Computed values

Compound	Symmetry	Functional	Elastic constant (C11) [GPa]	Elastic constant (C12) [GPa]	Elastic constant (C13) [GPa]	Elastic constant (C33) [GPa]	Elastic constant (C44) [GPa]
Ti<sub>2</sub>Pt<sub>2</sub>GaAl	P-6m2	DFT (r2SCAN)	320	154	107	212	40.7